Computed values

scandium palladium phosphide (ScPdP) (Pnma) by r2SCAN → scandium electric field gradient (Vzz) 0.83 ×10²¹ V/m², Sc quadrupolar asymmetry parameter ηQ 0.77, size of the Sc NMR quadrupolar coupling CQ 4.42 MHz, frequency of the uppermost Sc NQR line 0.888 MHz, phosphorus electric field gradient (Vzz) 3.99 ×10²¹ V/m², P quadrupolar asymmetry parameter ηQ 0.26
θ-Al2O3 (C2/m), Mg on Al's site next to a vacancy of Al by HSE06 (remark: Mg_Al–v_Al(-4) may not be converged; Mg_Al–v_Al can rearrange into a lower defect; v_Al(-3) may not be converged) → pairing energy for EF = Ev + Eg/2 (isolated defects minus complex) -0.90 eV, pairing energy for n-type limit, EF = Ec (isolated defects minus complex) -0.90 eV
ThNBr (P4/nmm) by r2SCAN → r2SCAN gap without SOC 2.89 eV
La3Te2S2 (C2/m) by r²SCAN+rVV10 → product of resistivity and electron mean free path along the least favourable axis 67.8 ×10⁻¹⁶ Ω m²